Simulation summary

Zr2GaN (space group R-3m), in the Ti2GaN lattice by r2SCAN meta-GGA -> lowest q = 0 optical phonon frequency ν_opt (minus sign if imaginary) 171.1 cm⁻¹
KInO2 (space group P6_3/mmc) by HSE06 hybrid DFT -> lowest q = 0 optical phonon frequency ν_opt (minus sign if imaginary) 51.78 cm⁻¹
In3Al2P4As (space group R3m) by PET-MAD-S 1.6 (machine-learned potential) -> lowest q = 0 optical phonon frequency ν_opt (minus sign if imaginary) 42.02 cm⁻¹, κ_l,avg (300 K) 28.28 W/(m K), lattice thermal conductivity κ_⊥ (normal to c) at 300 K 34.30 W/(m K), c-axis lattice thermal conductivity at 300 K 16.26 W/(m K), direction-averaged lattice contribution to the thermal conductivity at 300 K with every element isotopically pure 28.37 W/(m K)
SrCaCuGa (space group R3m) by SevenNet-l3i5 (machine-learned potential) -> lowest q = 0 optical phonon frequency ν_opt (minus sign if imaginary) 79.86 cm⁻¹
AgSb3S6 (space group C2/m) by DFT-LDA -> lowest q = 0 optical phonon frequency ν_opt (minus sign if imaginary) 36.42 cm⁻¹
delafossite LaCuO2 (space group R-3m), uniaxial [11-20] strain of +3% by DFT (PBEsol) -> lowest q = 0 optical phonon frequency ν_opt (minus sign if imaginary) 110.9 cm⁻¹
AuGePSe (space group R3m) by DFT (PBEsol) -> lowest q = 0 optical phonon frequency ν_opt (minus sign if imaginary) 24.65 cm⁻¹
2H-WSe2 (space group P63/mmc), +3.6% shear strain between [11-20] and [1-100] by PET-OMAD-S+D3(BJ) (machine-learned potential) -> lowest q = 0 optical phonon frequency ν_opt (minus sign if imaginary) 28.27 cm⁻¹
Sn2TiTe6 (space group C2/m) by r2SCAN+rVV10 -> lowest q = 0 optical phonon frequency ν_opt (minus sign if imaginary) 28.42 cm⁻¹
Cr2Mn (space group Cmcm), +1.6% (010) biaxial strain by DFT (PBEsol) -> lowest q = 0 optical phonon frequency ν_opt (minus sign if imaginary) 118.5 cm⁻¹
Ti4IrAu (space group P4/mmm) by DFT (PBEsol) -> lowest q = 0 optical phonon frequency ν_opt (minus sign if imaginary) 69.64 cm⁻¹
NaBiSTe (space group R3m) by DFT (PBEsol) -> lowest q = 0 optical phonon frequency ν_opt (minus sign if imaginary) 80.02 cm⁻¹, relative permittivity ε_r (electronic contribution, averaged over directions) 11.44, n_∞ (orientational average) 3.382